| Compound | Symmetry | Method | Result | experiment |
|---|---|---|---|---|
| Fe2CrO5 | C2/c | r2SCAN+U shifted to the HSE06 gap | refractive index n (λ → ∞) 2.52; ion-clamped dielectric constant 6.37; 589 nm refractive index 3.13; long-wavelength birefringence 0.152; birefringence (λ = 589 nm) 0.508; photon energy at which the direct absorption coefficient reaches 1 μm⁻¹ 2.10 eV | - |
| BiS2 | P21 | r2SCAN+rVV10 shifted to the HSE06 gap | refractive index n (λ → ∞) 3.43; ion-clamped dielectric constant 11.8; 589 nm refractive index 4.21; long-wavelength birefringence 0.092; birefringence (λ = 589 nm) 0.455; photon energy at which the direct absorption coefficient reaches 1 μm⁻¹ 1.60 eV | - |
| Cs2ZnZr2F12·6H2O | P21/c, no. 14 | r2SCAN shifted to the HSE06 gap | refractive index n (λ → ∞) 1.47; ion-clamped dielectric constant 2.16; 589 nm refractive index 1.48; long-wavelength birefringence 0.017; birefringence (λ = 589 nm) 0.018; Abbe number (νd) 86 | - |
| K2Mg(SeO3)2 | R-3m, no. 166 | r2SCAN shifted to the HSE06 gap | refractive index n (λ → ∞) 1.74; ion-clamped dielectric constant 3.04; 589 nm refractive index 1.77; long-wavelength birefringence 0.158; birefringence (λ = 589 nm) 0.170; Abbe number (νd) 44 | - |
| SrAgInF6 | P42nm, no. 102 | r2SCAN shifted to the HSE06 gap | refractive index n (λ → ∞) 1.48; ion-clamped dielectric constant 2.19; 589 nm refractive index 1.49; long-wavelength birefringence 0.019; birefringence (λ = 589 nm) 0.019; Abbe number (νd) 64 | - |
| C10H10BiN11 | Cmc21, no. 36 | r2SCAN+rVV10 shifted to the HSE06 gap | refractive index n (λ → ∞) 1.91; ion-clamped dielectric constant 3.66; 589 nm refractive index 1.98; long-wavelength birefringence 0.250; birefringence (λ = 589 nm) 0.283; Abbe number (νd) 19 | - |
| SbSe2 | Cm, no. 8 | r2SCAN+rVV10 shifted to the HSE06 gap | refractive index n (λ → ∞) 3.79; ion-clamped dielectric constant 14.4; 589 nm refractive index 4.65; long-wavelength birefringence 0.509; birefringence (λ = 589 nm) 0.861; photon energy at which the direct absorption coefficient reaches 1 μm⁻¹ 1.30 eV | - |
| Cs3KTc2O8 | C2/m, no. 12 | r2SCAN shifted to the HSE06 gap | refractive index n (λ → ∞) 1.84; ion-clamped dielectric constant 3.40; 589 nm refractive index 1.59; long-wavelength birefringence 0.026; birefringence (λ = 589 nm) 0.324; photon energy at which the direct absorption coefficient reaches 1 μm⁻¹ 1.65 eV | - |
| RbV2O6H | C2/c, no. 15 | r2SCAN shifted to the HSE06 gap | refractive index n (λ → ∞) 1.77; ion-clamped dielectric constant 3.15; 589 nm refractive index 1.82; long-wavelength birefringence 0.086; birefringence (λ = 589 nm) 0.087; Abbe number (νd) 23 | - |
| AuGaSe2 | P42/m, no. 84 | r2SCAN+rVV10 shifted to the HSE06 gap | refractive index n (λ → ∞) 2.42; ion-clamped dielectric constant 5.86; 589 nm refractive index 2.57; long-wavelength birefringence 0.046; birefringence (λ = 589 nm) 0.067; Abbe number (νd) 13 | - |
| RbPb3Br7 | C2/m, no. 12 | r2SCAN+rVV10 shifted to the HSE06 gap | refractive index n (λ → ∞) 2.20; ion-clamped dielectric constant 4.83; 589 nm refractive index 2.32; long-wavelength birefringence 0.131; birefringence (λ = 589 nm) 0.174; Abbe number (νd) 13 | - |
| C9H14F5PSe | P-1, no. 2 | r2SCAN+rVV10 shifted to the HSE06 gap | refractive index n (λ → ∞) 1.67; ion-clamped dielectric constant 2.80; 589 nm refractive index 1.70; long-wavelength birefringence 0.118; birefringence (λ = 589 nm) 0.133; Abbe number (νd) 33 | - |
| YHPo | P-6m2, no. 187 | r2SCAN shifted to the HSE06 gap | refractive index n (λ → ∞) 3.17; ion-clamped dielectric constant 10.1; 589 nm refractive index 3.72; long-wavelength birefringence 0.221; birefringence (λ = 589 nm) 0.244; photon energy at which the direct absorption coefficient reaches 1 μm⁻¹ 2.19 eV | - |
| CrTeI | P3m1, no. 156 | r2SCAN+rVV10 shifted to the HSE06 gap | refractive index n (λ → ∞) 2.97; ion-clamped dielectric constant 8.84; 589 nm refractive index 3.58; long-wavelength birefringence 0.311; birefringence (λ = 589 nm) 0.829; photon energy at which the direct absorption coefficient reaches 1 μm⁻¹ 1.69 eV | - |
| TlAg2SbCl6 | R-3, no. 148 | r2SCAN+rVV10 shifted to the HSE06 gap | refractive index n (λ → ∞) 2.13; ion-clamped dielectric constant 4.52; 589 nm refractive index 2.24; long-wavelength birefringence 0.034; birefringence (λ = 589 nm) 0.035; Abbe number (νd) 12 | - |
| C13H11CuN3O2S | P-1 | r2SCAN+rVV10 shifted to the HSE06 gap | refractive index n (λ → ∞) 1.87; ion-clamped dielectric constant 3.50; 589 nm refractive index 1.93; long-wavelength birefringence 0.318; birefringence (λ = 589 nm) 0.368; Abbe number (νd) 20 | - |
| C18H19NO | P-1, no. 2 | r2SCAN+rVV10 shifted to the HSE06 gap | refractive index n (λ → ∞) 1.76; ion-clamped dielectric constant 3.10; 589 nm refractive index 1.82; long-wavelength birefringence 0.286; birefringence (λ = 589 nm) 0.350; Abbe number (νd) 18 | - |
| CaGa2Se2S2 | Cccm | r2SCAN shifted to the HSE06 gap | refractive index n (λ → ∞) 2.37; ion-clamped dielectric constant 5.60; 589 nm refractive index 2.48; long-wavelength birefringence 0.232; birefringence (λ = 589 nm) 0.274; Abbe number (νd) 16 | - |
| Na3ScU2Te6 | C2/m, no. 12 | r2SCAN+rVV10 shifted to the HSE06 gap | refractive index n (λ → ∞) 2.89; ion-clamped dielectric constant 8.34; 589 nm refractive index 2.24; long-wavelength birefringence 0.597; birefringence (λ = 589 nm) 0.808; photon energy at which the direct absorption coefficient reaches 1 μm⁻¹ 1.17 eV | - |
| K4HF3 | Pm-3m, no. 221 | r2SCAN shifted to the HSE06 gap | refractive index n (λ → ∞) 1.45; ion-clamped dielectric constant 2.09; 589 nm refractive index 1.46; Abbe number (νd) 48; photon energy at which the direct absorption coefficient reaches 1 μm⁻¹ 6.15 eV; calculated absorption threshold measured from the band-gap energy 0.68 eV | - |
| Sr5FeTi4O15 | C2/m, no. 12 | r2SCAN+U shifted to the HSE06 gap | refractive index n (λ → ∞) 2.32; ion-clamped dielectric constant 5.38; 589 nm refractive index 2.55; long-wavelength birefringence 0.135; birefringence (λ = 589 nm) 0.299; photon energy at which the direct absorption coefficient reaches 1 μm⁻¹ 1.93 eV | - |
| Na3MnGa3O8 | R-3m, no. 166 | r2SCAN+U shifted to the HSE06 gap | refractive index n (λ → ∞) 1.90; ion-clamped dielectric constant 3.60; 589 nm refractive index 1.95; long-wavelength birefringence 0.146; birefringence (λ = 589 nm) 0.167; Abbe number (νd) 25 | - |
| InPS4 | I-4, no. 82 | r2SCAN shifted to the HSE06 gap | refractive index n (λ → ∞) 2.30; ion-clamped dielectric constant 5.30; 589 nm refractive index 2.42; long-wavelength birefringence 0.057; birefringence (λ = 589 nm) 0.049; Abbe number (νd) 15 | refractive index 2.4159 (at 643.8 nm, along c) |
| Li2TlBiCl6 | R-3, no. 148 | r2SCAN+rVV10 shifted to the HSE06 gap | refractive index n (λ → ∞) 1.89; ion-clamped dielectric constant 3.57; 589 nm refractive index 1.95; long-wavelength birefringence 0.009; birefringence (λ = 589 nm) 0.013; Abbe number (νd) 20 | - |